Compound, Space group, Method, Remark, Result
tetragonal As2MnPdSr, #119, MACE-MPA-0 (machine-learned potential), doubtful: it relaxed to a cell whose proportions differ from the given one's by over 8%, cell volume V (10 atoms) 211.6 Å³
monoclinic Al4Nb4V3W, #10, DFT (PBEsol), -, cell volume V (Z = 1) 186.1 Å³